DFT results

r2SCAN+D3(BJ) run on ordered HgS0.25Te0.75 (P3m1) finished: unit cell volume (8 atoms) = 259.9 Å³
DFT-PBEsol run on Mn3NZn (Pm-3m) finished: conventional cell volume = 51.76 Å³, number of atoms in the cell = 5
DFT-PBEsol run on Na2O3Sn (Cmcm) finished: volume of the unit cell = 356.2 Å³, number of formula units Z = 4, volume per atom = 14.84 Å³
PET-MAD-S 1.6 (machine-learned potential) run on hcp Sc finished: unit cell volume = 50.46 Å³, number of atoms in the cell = 2, volume per atom = 25.23 Å³
r2SCAN+rVV10 run on BaO3Sn2 (C2/m) finished: cell volume V = 469.9 Å³, number of atoms in the cell = 24, volume per atom = 19.58 Å³
r2SCAN+rVV10 run on B1 CZr finished: unit cell volume (8 atoms) = 104.0 Å³
r2SCAN+rVV10 run on Cl3RbYb (P63/mmc) finished: volume of the unit cell (10 atoms) = 300.1 Å³
DFT-r2SCAN run on K2Ni3Se4 (Fmmm) finished: unit cell volume (36 atoms) = 842.0 Å³